Calculated properties

Compound	Symmetry	System	Functional	Result
MnB2O4	C2/c, #15	calculated at 600 K	r²SCAN+U	frequency at which the normalised accumulated lattice thermal conductivity for 100 nm crystallites reaches 50% 207 cm⁻¹; frequency at which the normalised accumulated lattice thermal conductivity for 100 nm crystallites reaches 90% 706 cm⁻¹
Ba3TeSe2	P-3m1, #164	-	r²SCAN+rVV10	volume 38.3 Å^3/atom